* ScZrCu2 (Cmcm): r2SCAN net magnetic moment per f.u. 0.49 μB